First-principles data

* KUO3 in Pm-3m: SevenNet-l3i5 (machine-learned potential) volume of the conventional unit cell 81.11 Å³, number of formula units Z 1
* Hg2SO4 in P2/c: GGA-PBE volume of the conventional unit cell (Z = 2) 259.1 Å³
* GeS2 in P4_2/nmc: r2SCAN+rVV10 volume of the conventional unit cell 133.0 Å³, number of formula units Z 2
* Fe3CrO6 in R32: r2SCAN+U volume of the conventional unit cell (hexagonal axes) 1210 Å³, number of atoms in the cell 120, volume per atom 10.08 Å³